At the HSE level, In4Al3Sb7 (R3m) (-1.5% (0001) biaxial strain) shows a calculated Eg (direct) of 0.915 eV, a strain-induced change in total energy of 4.998 meV per atom and a ⟨σ∥⟩ (tension positive) of -1.677 GPa.
According to GGA-PBEsol, vacancy-ordered double perovskite caesium hexachloroplatinate (pressurized to 2 GPa) has a lowest q = 0 optical phonon frequency ν_opt (minus sign if imaginary) of 58.98 cm^-1, an isotropic average of the lattice thermal conductivity tensor at 300 K of 1.157 W m-1 K-1 and an isotopically pure lattice thermal conductivity κ_pure at 300 K, averaged over x, y and z of 1.168 W m-1 K-1.